First-principles data

Crystal, Symmetry, System, Functional, Result
Sc₂CI₂, #164, biaxially strained by -1% in the (0001) plane, r2SCAN+D3(BJ), cell volume per atom 22.8 Å³ per atom
Rb₆Bi₂O, #148, -, HSE06 hybrid DFT, calculated band gap E_g 0.41 eV
MgPb₃S₂Se₂, #25, -, DFT (PBEsol), wavenumber of the lowest-lying optical phonon at the Brillouin zone centre (negative if imaginary) 35.90 1/cm
Sr₇Cu₄Tc₆O₂₁, #13, -, r2SCAN+U, bulk modulus 147 GPa
Rb₃(SeO₄)₂, #5, -, r2SCAN meta-GGA, volume magnetization μ_0M 0.049 T
BaCuAuSn₂, #119, -, r2SCAN meta-GGA, average interband contribution to Im(ε) in the 800–2500 nm range 15
La₂MnZn₃Ge₄, #115, -, r2SCAN meta-GGA, maximum local spin magnetic moment μ_spin within a sphere 3.80 μ_B
CaCu5-type ThIr₅(101̄0)/chalcopyrite magnesium germanium phosphide (101) junction, -, -, r2SCAN+rVV10, smallest cross-interface atomic separation 2.29 angstrom; dipole-induced potential shift at the interface -0.675 eV
Zr5Si3P, P63/mcm, -, r2SCAN meta-GGA, modulus of rigidity (G) 93.8 GPa; E-modulus 229 GPa; Poisson's ratio ν 0.22; D_calc 5.76 g cm⁻³; bulk modulus 136 GPa; universal anisotropy index A^U 0.16
La₃WO₇, #11, -, HSE06 hybrid DFT, calculated minimum direct band gap 1.55 eV
Cr3C, Pnma, "neutral C vacancy, C-rich", r2SCAN meta-GGA, unrelaxed E_form 2.22 eV; change in total magnetic moment 2.3 μ_B
LiNpO2(AsO4), P-1, -, r2SCAN meta-GGA, total magnetic moment per atom 0.11 μ_B/atom